First-principles data

crystal  symmetry  system  lab value  functional  remark  result
tetragonal Ba₃Nb₂O₇  I4/mmm  wavelength: 633, thickness: 200  -  PBEsol  -  redness (a*) 20; CIELAB yellow-blue coordinate b* -20; CIELAB chroma 29; total solar absorptance of a smooth, flat surface 54 %; visible light transmittance of a film 200 nm thick 55 %; width of the photon-energy interval showing hyperbolic behaviour 0.53 eV
NaTaN2  R-3m  -  -  r2SCAN  -  high-frequency dielectric constant 7.75; min. optical phonon freq. (Γ point) -57 cm-1; frequency of the highest optical mode at the Γ point (LO–TO splitting included) 679 cm-1
Tl2HgGeTe4  I-42m  -  -  r2SCAN+rVV10  -  formation energy -0.24 eV atom⁻¹
NaNO2  Imm2  +1% biaxial strain in the (010) plane  -  PBEsol  -  E_strain 0.100 meV atom⁻¹; half-trace of the in-plane stress tensor (compression negative) 0.488 GPa
orthorhombic Li₂ZnGeO₄ (lithium zinc germanate)  Pmn2₁  -  -  r2SCAN  -  average volume per atom 10.7 Å³ per atom
orthorhombic Ba₅IrCdPb  Fmmm  -  -  r2SCAN  -  ρ 6.21 g cm⁻³; cohesive energy 3.06 eV atom⁻¹; electronic density of states at the Fermi level N(EF) 0.56 per eV per atom
tetragonal NaV₂F₆  P4₂/mnm  -  -  r2SCAN+U  -  ρ 3.57 g cm⁻³; E_hull (compound itself excluded from the hull) -4 meV atom⁻¹
orthorhombic LiCa₂AsO  Ima2  -  -  r2SCAN  -  average volume per atom 18.2 Å³ per atom
monoclinic FeSc₂CrN₄  C2  element: Fe  -  r2SCAN+U+V (U and V by linear response)  -  largest atomic magnetic moment from r²SCAN+U+V 3.85 μB
AcGaO  R-3m  -  -  r2SCAN+rVV10  -  width of the photon-energy interval showing hyperbolic behaviour 0.14 eV; CIELAB chroma 6; perceptual lightness L* 64; redness (a*) -4; CIELAB yellow-blue coordinate b* -5; minimum plasma energy over polarizations 0.44 eV
PbMn7O12  Im-3  -  -  r2SCAN  -  net magnetization 1.35 μB/atom
cubic Ba₂MgF₆  Fm3̄m  -  -  r2SCAN  -  ρ 5.16 g cm⁻³; E_hull (compound itself excluded from the hull) 64 meV atom⁻¹; cohesive energy 5.24 eV atom⁻¹
hexagonal TaZrC₂  P6̄m2  -  -  r2SCAN  -  electronic density of states near the Fermi level (within about 0.2 eV) 0.583 states/eV per atom; mean Fermi velocity ⟨vF⟩ 3.438 10⁵ m/s; isotropically averaged Drude plasma energy 4.120 eV; intraband plasma frequency ωp (E ∥ ab) 4.131 eV; intraband plasma frequency ωp (E ∥ c) 4.098 eV; ρ0λ averaged over transport directions 11.25 10⁻¹⁶ Ω m²
CoUO3  Pnma  -  -  r2SCAN+U  -  calculated smallest direct gap 0.79 eV
Ir2RhPt  P4mm  -  -  r2SCAN  -  C13 224.7 GPa; C33 488.0 GPa; C44 179.7 GPa; isotropically averaged Drude plasma energy 7.819 eV; intraband plasma frequency ωp (E ∥ ab) 8.249 eV; intraband plasma frequency ωp (E ∥ c) 6.878 eV
monoclinic HfVO₄  Cm  -  -  PET-OMat-S (machine-learned potential)  -  lowest optical-branch frequency at the BZ center (negative for an imaginary mode) 99.35 cm-1
orthorhombic SrBiS₂Br  Pnma  -  -  DD-r2SCANH with spin-orbit coupling  -  calculated E_gap 2.54 eV
tetragonal MgBeSi  P4/nmm  -  -  r2SCAN  -  ρ 2.28 g cm⁻³; E_hull (compound itself excluded from the hull) 109 meV atom⁻¹; cohesive energy 3.39 eV atom⁻¹; electronic density of states at the Fermi level N(EF) 0.18 per eV per atom
tetragonal Ba₂ZrTiO₆  P4mm  -  -  r2SCAN  without LO-TO splitting  highest Γ-point phonon frequency 756 cm-1
rhombohedral gallium fluoride  -  -  -  PET-OMAD-S (machine-learned potential)  -  C44 62.48 GPa; highest phonon frequency at q = 0 for the cell used in the calculation 635.9 cm-1; Poisson's ratio (Voigt–Reuss–Hill average) 0.071; vL (polycrystal) 4.642 km s⁻¹; polycrystalline transverse sound velocity 3.155 km s⁻¹; θD from elastic constants 449.3 K
TiNi2Cu  P4/mmm  -  -  r2SCAN  -  ρ 7.97 g cm⁻³; cohesive energy 4.67 eV atom⁻¹; electronic density of states at the Fermi level N(EF) 1.07 per eV per atom
tetragonal Y₂Tl₃O₂  I4/mmm  -  -  r2SCAN+rVV10  -  majority-minus-minority spin polarisation of the current 0.0 %; rms electron velocity at the Fermi level 9.58 10⁵ m/s; lowest intraband plasma frequency over all polarization directions 0.70 eV; ρλ 17.8 10⁻¹⁶ Ω m²; best-axis resistivity scaling figure of merit ρ0 × λ 12.0 10⁻¹⁶ Ω m²; ρ × λ (worst-case axis) 908.3 10⁻¹⁶ Ω m²
triclinic (C₄H₈O₄)Cl₂  P1̄  -  -  r2SCAN+D4  -  calculated smallest direct gap 4.34 eV
LiYO2  R-3m  -  LiYO2 (phase not stated): density 4.12 g/cm³  HSE06  -  calculated smallest direct gap 6.61 eV; ρ 4.37 g cm⁻³